DFT results

Within r2SCAN, the (001) surface of V3CrMn in Cmcm (8.1 Å film) is found to have a mean distance to the closest neighbouring atom of 2.394 Å, a slab thickness between the outermost nuclei of 6.055 Å and a closest atom–atom distance of 2.342 Å.

Within r2SCAN, the LaPdHg (101̄0) surface in No. 189 (13.4 Å film) is found to have a mean distance to the closest neighbouring atom of 2.900 Å, a slab thickness between the outermost nuclei of 11.62 Å and a closest atom–atom distance of 2.816 Å.

B4N2PAs in R3m (-1.5% uniaxial strain along [0001], other dimensions held) was studied in HSE06, where its mean distance to the closest neighbouring atom equals 1.695 Å, its shortest As–neighbor distance in the first coordination shell equals 1.891 Å and its maximum distance from As to its first-shell neighbors equals 2.025 Å.

Within PBEsol, FeNi8Au2 in C2/m (on the lattice of FeNi8Cu2) is found to have a mean distance to the closest neighbouring atom of 2.360 Å and a mean bond length between the Au site and its 12 nearest neighbours of 2.537 Å.

MnFePd₂ in No. 139 (on the lattice of TiFePd2) was studied in r2SCAN, where its mean distance to the closest neighbouring atom equals 2.724 Å and its mean bond length between the Mn site and its 12 nearest neighbours equals 2.727 Å.

Ba2Sc2P2C in I4/mmm (on the lattice of Ba2Sc2P2O) was studied in PBEsol, where its mean distance to the closest neighbouring atom equals 2.521 Å and its mean bond length between the C site and its 4 nearest neighbours equals 2.100 Å.

Within PBEsol, the Rb₂CoO₃ (1 1 0) surface in No. 64 (7.8 Å film) (remark: not the ground state) is found to have a mean distance to the closest neighbouring atom of 2.044 Å, a slab thickness between the outermost nuclei of 7.560 Å and a closest atom–atom distance of 1.634 Å.

the SrCa₂Au (1 1 0) surface in No. 99 (5.3 Å film) was studied in r2SCAN, where its mean distance to the closest neighbouring atom equals 3.185 Å, its slab thickness between the outermost nuclei equals 2.903 Å and its closest atom–atom distance equals 2.909 Å.

Within r2SCAN, the Cd₅ZnS₂Se₄ (101̄0) surface in No. 157 (18.9 Å film) is found to have a mean distance to the closest neighbouring atom of 2.496 Å, a slab thickness between the outermost nuclei of 17.15 Å and a closest atom–atom distance of 2.430 Å.

MgLaScO₄ in No. 39 (on the lattice of MgLaLuO4) was studied in r2SCAN, where its mean distance to the closest neighbouring atom equals 2.029 Å and its mean bond length between the Sc site and its 4 nearest neighbours equals 2.124 Å.

Within r2SCAN, the (110) surface of ZnSiSb2 in I-42d (10.7 Å film) is found to have a mean distance to the closest neighbouring atom of 2.576 Å, a slab thickness between the outermost nuclei of 9.512 Å and a closest atom–atom distance of 2.485 Å.

Within r2SCAN, the (110) surface of MnIr4 in I4/m (8.5 Å film) (remark: not the ground state) is found to have a mean distance to the closest neighbouring atom of 2.565 Å, a slab thickness between the outermost nuclei of 7.255 Å and a closest atom–atom distance of 2.548 Å.

The (100) surface of BeZn3S4 in I-42m (7.8 Å film) was studied in HSE06, where its mean distance to the closest neighbouring atom equals 2.142 Å, its slab thickness between the outermost nuclei equals 8.292 Å and its closest atom–atom distance equals 2.017 Å.

Within r2SCAN, the (11-20) surface of VTi3C3N in R3m (6.0 Å film) is found to have a mean distance to the closest neighbouring atom of 1.979 Å, a slab thickness between the outermost nuclei of 4.557 Å and a closest atom–atom distance of 1.892 Å.

RhCo7 in P-6m2 (+2.4% biaxial strain in the (11-20) plane, other dimensions held) was studied in r2SCAN, where its mean distance to the closest neighbouring atom equals 2.502 Å, its shortest Rh–neighbor distance in the first coordination shell equals 2.520 Å and its maximum distance from Rh to its first-shell neighbors equals 2.578 Å.

Sr₃AsSb in No. 59 (on the lattice of Sr3AsBi) was studied in HSE06, where its mean distance to the closest neighbouring atom equals 3.197 Å and its mean bond length between the Sb site and its 8 nearest neighbours equals 3.563 Å.